Formula, Symmetry, Method, Result
CaRu2GeP, I4mm, r2SCAN, interband ε2 at 3 eV 10; interband ε2 at 5 eV 8.3
Zr3TaC4, Cmmm, r2SCAN, interband ε2 at 3 eV 12; interband ε2 at 5 eV 11
Au8In, I4/mmm, r2SCAN, interband ε2 at 3 eV 7.7; interband ε2 at 5 eV 4.7
LaRhSb, Pnma, r2SCAN, interband ε2 at 0.5 eV 28; interband ε2 at 0.75 eV 18; interband ε2 at 1 eV 13; interband ε2 at 1.25 eV 15; interband ε2 at 1.5 eV 15; interband ε2 at 2 eV 12
TaAu3, P4/mmm, r2SCAN, interband ε2 at 0.5 eV 61; interband ε2 at 0.75 eV 45; interband ε2 at 1 eV 32; interband ε2 at 1.25 eV 28; interband ε2 at 1.5 eV 20; interband ε2 at 2 eV 15
MgAu6Zn6, P6/mmm, r2SCAN, interband ε2 at 3 eV 8.3; interband ε2 at 5 eV 4.3
Pt3In7, Im-3m, r2SCAN, interband ε2 at 3 eV 16; interband ε2 at 5 eV 6.1
Si2Se, Cmcm, r2SCAN+rVV10, interband ε2 at 3 eV 4.0; interband ε2 at 5 eV 19
NiCuSn, P42/mmc, r2SCAN, interband ε2 at 3 eV 11; interband ε2 at 5 eV 8.0
Mg4Pt15Sn, P4/mmm, r2SCAN, interband ε2 at 0.5 eV 74; interband ε2 at 0.75 eV 45; interband ε2 at 1 eV 37; interband ε2 at 1.25 eV 33; interband ε2 at 1.5 eV 32; interband ε2 at 2 eV 28
Hf4C2BiS, P-6m2, r2SCAN, interband ε2 at 3 eV 9.7; interband ε2 at 5 eV 10
RhTi6N4, Cmcm, r2SCAN, interband ε2 at 0.5 eV 88; interband ε2 at 0.75 eV 43; interband ε2 at 1 eV 40; interband ε2 at 1.25 eV 38; interband ε2 at 1.5 eV 29; interband ε2 at 2 eV 17
TiNb5, C2/m, r2SCAN, interband ε2 at 0.5 eV 185; interband ε2 at 0.75 eV 80; interband ε2 at 1 eV 35; interband ε2 at 1.25 eV 23; interband ε2 at 1.5 eV 17; interband ε2 at 2 eV 15
GeTe3, Pmm2, r2SCAN+rVV10, interband ε2 at 0.5 eV 43; interband ε2 at 0.75 eV 13; interband ε2 at 1 eV 9.9; interband ε2 at 1.25 eV 25; interband ε2 at 1.5 eV 26; interband ε2 at 2 eV 21
HfNb2Ge, Cmcm, r2SCAN, interband ε2 at 0.5 eV 82; interband ε2 at 0.75 eV 59; interband ε2 at 1 eV 43; interband ε2 at 1.25 eV 34; interband ε2 at 1.5 eV 34; interband ε2 at 2 eV 23
Fe2Ni9Ga, P4/mmm, r2SCAN, interband ε2 at 3 eV 13; interband ε2 at 5 eV 5.2
VNiAl2, P4/mmm, r2SCAN, interband ε2 at 0.5 eV 26; interband ε2 at 0.75 eV 35; interband ε2 at 1 eV 24; interband ε2 at 1.25 eV 20; interband ε2 at 1.5 eV 22; interband ε2 at 2 eV 16
Cu2Zn7, P-31m, r2SCAN, interband ε2 at 0.5 eV 56; interband ε2 at 0.75 eV 33; interband ε2 at 1 eV 40; interband ε2 at 1.25 eV 42; interband ε2 at 1.5 eV 35; interband ε2 at 2 eV 21
Sc3Si2, P4/mbm, r2SCAN, interband ε2 at 0.5 eV 25; interband ε2 at 0.75 eV 28; interband ε2 at 1 eV 30; interband ε2 at 1.25 eV 22; interband ε2 at 1.5 eV 14; interband ε2 at 2 eV 18
PdPtSi, P-62m, r2SCAN, interband ε2 at 3 eV 14; interband ε2 at 5 eV 8.1
HfRh6In5, Cmmm, r2SCAN, interband ε2 at 0.5 eV 33; interband ε2 at 0.75 eV 22; interband ε2 at 1 eV 27; interband ε2 at 1.25 eV 23; interband ε2 at 1.5 eV 18; interband ε2 at 2 eV 17
HfAgSi, P-6m2, r2SCAN, interband ε2 at 0.5 eV 22; interband ε2 at 0.75 eV 24; interband ε2 at 1 eV 29; interband ε2 at 1.25 eV 38; interband ε2 at 1.5 eV 36; interband ε2 at 2 eV 22
MgTi4GaN2, P-6m2, r2SCAN, interband ε2 at 3 eV 12; interband ε2 at 5 eV 11
FePd2, I4/mmm, r2SCAN, interband ε2 at 3 eV 13; interband ε2 at 5 eV 5.4